Computed values

At the r²SCAN level, SrCdBiH (space group R-3m) shows a unit cell volume (hexagonal axes) of 632.4 Å³ and a number of atoms in the cell of 24.
According to r2SCAN+rVV10, Al4As4CdTe (space group I-4) has a unit cell volume of 496.4 Å³ and a number of formula units Z of 2.
At the LDA level, intermetallic TiLi2Al (space group Fm-3m) shows a unit cell volume of 223.7 Å³, a number of atoms in the cell of 16 and a volume per atom of 13.98 Å³.
According to MACE-MPA-0 (machine-learned potential), the zirconium tungsten silicide ZrW3Si2 (space group Fmm2) has a unit cell volume (24 atoms) of 367.6 Å³.
According to r²SCAN, TbTl (space group Pm-3m) has a unit cell volume of 54.08 Å³ and a number of atoms in the cell of 2.
At the r2SCAN+rVV10 level, C6H16Cl2N2O3 (space group P21) shows a unit cell volume (58 atoms) of 490.7 Å³.
At the r²SCAN level, the tantalum aluminum boride TaAlB4 (space group P6/mmm) shows a unit cell volume (Z = 1) of 52.86 Å³ and a volume per atom of 8.810 Å³.
At the HSE level, the zirconium silicide Zr8Si (space group I4/mmm) shows a unit cell volume of 390.1 Å³, a number of atoms in the cell of 18 and a volume per atom of 21.67 Å³.
At the r2SCAN+D4 level, rutile-type chromium dioxide shows a unit cell volume of 56.04 Å³ and a number of atoms in the cell of 6.
At the GGA-PBEsol level, BrCsF2Tl (space group Imm2) shows a unit cell volume of 523.1 Å³ and a number of atoms in the cell of 20.
At the GGA-PBEsol level, Pb4S2SeSn2Te3 (space group C2) (remark: doubtful: it relaxed to a cell whose proportions differ from the given one's by over 8%) shows a unit cell volume (24 atoms) of 701.6 Å³ and a volume per atom of 29.23 Å³.
At the r2SCAN+rVV10 level, the barium bismuth selenide Ba6BiSe4 (space group Cmcm) shows a unit cell volume of 1731 Å³ and a number of formula units Z of 4.
At the LDA level, C2H3AgClN (space group P21/m) shows a unit cell volume of 189.9 Å³ and a number of atoms in the cell of 16.
At the GGA-PBE level, the calcium yttrium gallium oxide CaYGaO4 (space group I4mm) shows a unit cell volume (14 atoms) of 171.8 Å³ and a volume per atom of 12.27 Å³.
According to LDA, intermetallic ErHg2In (space group Fm-3m) has a unit cell volume (16 atoms) of 347.8 Å³.
At the r2SCAN+rVV10 level, Mg3NTe2 (space group R-3m) shows a unit cell volume (hexagonal axes) of 2608 Å³, a number of formula units Z of 18 and a volume per atom of 24.15 Å³.